First-principles data

Q: What does r²SCAN give for CaCu2Si2 (space group I4/mmm)?
A: The main component V_zz of the EFG tensor at Ca is 0.46 ×10²¹ V/m², the η_Q(Ca) is 0.00, the abs(C_Q) for Ca is 0.453 MHz, the highest ν_NQR(Ca) is 0.097 MHz, the main component V_zz of the EFG tensor at Cu is -0.32 ×10²¹ V/m² and the η_Q(Cu) is 0.00.

Q: What does r2SCAN+rVV10 shifted to the HSE06 gap give for C6H12CaO12Zn (space group C2/c, no. 15)?
A: The zero-frequency electronic refractive index is 1.59, the high-frequency dielectric constant ε_∞ is 2.53, the real part of the complex refractive index at 589 nm is 1.60, the Δn (long-wavelength limit) is 0.156, the optical birefringence at 589 nm is 0.165 and the Abbe number is 63.

Task: estimate the r2SCAN+rVV10 result for Tl3Bi2ScTe6 (space group C2/m, no. 12).
Answer: mean Bader atomic volume of thallium 31.7 Å³, mean Bader atomic volume of bismuth 26.5 Å³, mean Bader atomic volume of scandium 12.3 Å³ and mean Bader atomic volume of tellurium 40.5 Å³

Task: estimate the HISS result for MgIr2 (space group Fd-3m, no. 227).
Answer: theoretical bandgap energy 0.00 eV

Task: estimate the r²SCAN result for DyV2Fe10 (space group Immm, no. 71).
Answer: atomic volume 13.4 Å^3/atom

Q: What does r²SCAN give for Ag3Zn5(010) surface (space group Cmmm, no. 65) (outermost layer AgZn3, subsurface Ag)?
A: The electron work function is 4.54 eV.

Q: What does the study of a defect (r2SCAN, against HSE06's band edges) give for Ar_i in La3GaO6 (space group Cmc21, no. 36)?
A: The defect formation enthalpy at mid-gap E_F under the growth conditions most favourable to the defect is 4.01 eV and the midgap interstitial formation energy E_form relative to the elemental phase is 4.01 eV.

Task: estimate the r²SCAN result for LaNi3In6 (space group Pmmn, no. 59).
Answer: absorptive part of the interband relative permittivity at 3 eV 18 and absorptive part of the interband relative permittivity at 5 eV 8.0

Task: estimate the r²SCAN result for MnIrSi (space group P-62m, no. 189).
Answer: λ at the reflectance dip 480 nm and reflectivity at the bottom of the spectral dip 42 %

Task: estimate the r2SCAN+rVV10 result for BiOF(001) [P4/nmm] covered by MgSe(100) [Fm-3m].
Answer: interfacial work of separation 1.11 J m-2, shortest distance across the interface 2.05 Å and interface dipole potential 1.03 eV

Task: estimate the r²SCAN result for Sn3Si2Ge (space group Imm2).
Answer: hole effective mass (harmonic mean over directions) 0.073 m₀

Q: What does r²SCAN give for Ca4TlPbN2 (space group Amm2)?
A: The lead 6p occupation number per atom is 3.0, the occupied Pb 6p band centre relative to E_F is -1.82 eV, the nitrogen 2p occupation number per atom is 4.8 and the occupied N 2p band centre relative to E_F is -1.46 eV.